Crystal; Symmetry; Case; Functional; Remark; Result
RbSb2 (rubidium antimonide); C2/m; -; r2SCAN+SOC; The undoped crystal's own electrons and holes change the coefficient by 10 μV/K or more up to 10¹⁸ per cm³ at 600 K and up to 10¹⁹ at 900 K, and the second set's often at heavier doping and lower temperature too. Those values, of which some even have their sign reversed, hang on the gap, and on giving electrons and holes the same relaxation time. r2SCAN usually makes a gap too narrow. HSE06 gives these bands a gap of 0.83 eV; "undoped conductivity over relaxation time (best conducting, 300 K) 1.8e-05 ×10¹⁸ per Ω m s; undoped conductivity over relaxation time (best conducting, 600 K) 0.020 ×10¹⁸ per Ω m s; undoped conductivity over relaxation time (best conducting, 900 K) 0.28 ×10¹⁸ per Ω m s; undoped conductivity over relaxation time (second, 300 K) 1.3e-05 ×10¹⁸ per Ω m s; undoped conductivity over relaxation time (second, 600 K) 0.016 ×10¹⁸ per Ω m s; undoped conductivity over relaxation time (second, 900 K) 0.21 ×10¹⁸ per Ω m s"
Bi2TeO6; P2_1/c; Bi-site Gd; r2SCAN with HSE06 band edges; -; "zero phonon line (electron capture at charge +1) 3.91 eV; relaxation energy (electron capture at charge +1) 1.11 eV; mean phonon energy (electron capture at charge +1) 48 meV; lower bound on the Huang Rhys factor (electron capture at charge +1) 23.0; classical barrier to nonradiative capture (electron capture at charge +1) 1.76 eV; emission peak if radiative (electron capture at charge +1) 2.80 eV"
intermetallic Y4PdIn3; P4/mmm; -; r²SCAN; -; "plasma frequency 3.73 eV; rms Fermi velocity 5.24 ×10⁵ m/s; resistivity times mean free path 19.8 ×10⁻¹⁶ Ω m²; lowest plasma frequency 2.90 eV; highest plasma frequency 4.08 eV; resistivity times mean free path along best axis 17.0 ×10⁻¹⁶ Ω m²"
MgIr3B4; Cmcm; -; r²SCAN; -; bulk modulus 263 GPa